Computed values

DFT (PBEsol) predicts that Ti2NbSi (space group P42/n, #86) has a bulk modulus B of 155 GPa. PET-OMat-S (machine-learned potential) predicts that ordered Sn0.5Ge0.25Si0.25 (space group C2, #5) (-1.2% uniaxial strain along [100]) has a min. optical phonon freq. at Γ (imag. as negative) of 55.00 cm-1. hybrid DFT (HSE06) predicts that Sr2Pd3ZnAs4 (space group P-4m2, #115) has a calculated VBM–CBM gap of 0.0 eV. DFT (r2SCAN) predicts that CSi9 (space group Imm2) has a bulk modulus B of 107 GPa.